DFT results

Formula & Space group & Method & Remark & Result \\
\hline
tetragonal Ni5Fe & P4/mmm, no. 123 & MACE-MPA-0 (machine-learned potential) & - & formation energy -0.02 eV/atom \\
monoclinic C15H10O6Zn & P2/c, no. 13 & r²SCAN+rVV10 shifted to the HSE06 gap & - & refractive index at long wavelengths 1.84; electronic permittivity 3.38; refractive index at 589 nm 1.91; birefringence at long wavelengths 0.421; birefringence at 589 nm 0.502; Abbe number 15 \\
tetragonal AgPt5As & P4/mmm, no. 123 & r2SCAN meta-GGA & - & states at the Fermi level per eV per atom of its element (Pt 5d) 0.65; states at the Fermi level per eV per atom of its element (Ag 4d) 0.21; states at the Fermi level per eV per atom of its element (As 4s) 0.074; states at the Fermi level per eV per atom of its element (As 4p) 0.33 \\
Mg2PtPd & Cmmm & r2SCAN meta-GGA & - & formation energy -0.83 eV/atom \\
triclinic C11H12N2O3S & P-1, no. 2 & r²SCAN+rVV10 & - & energy above hull 222 meV/atom; cohesive energy 4.85 eV/atom; density 1.58 g/cm³ \\
tetragonal Ga2Zn2Ca & I4/mmm, no. 139 & r2SCAN meta-GGA & - & formation energy -0.41 eV/atom \\
triclinic SrGe2O5 & P-1, no. 2 & r2SCAN meta-GGA & - & lattice constant a 5.566 Å; lattice constant b 5.632 Å; lattice constant c 6.932 Å \\
tetragonal Sn3GaIn12 & P4/mmm, no. 123 & mBEEF & doubtful & density of states within about 0.4 eV of the Fermi level 0.489 states/eV per atom \\